Calculated properties

When trigonal GaIn2P3 [P3m1, #156] is calculated with MACE-MPA-0 (machine-learned potential), the unit cell volume (6 atoms) is 149.0 Å³.
When orthorhombic Mo2AgCu3Te8 [F222, #22] is calculated with rev-vdW-DF2, the unit cell volume (56 atoms) is 1620 Å³.
When orthorhombic Nd2BaS4 [Pnma, #62] is calculated with hybrid DFT (HSE06), the conventional cell volume (28 atoms) is 770.8 Å³ and the volume per atom is 27.53 Å³.
When tetragonal potassium tetrafluoroiodate [I4/mcm, #140] is calculated with DFT (PBE), the unit cell volume is 494.4 Å³, the number of formula units Z is 4 and the volume per atom is 20.60 Å³.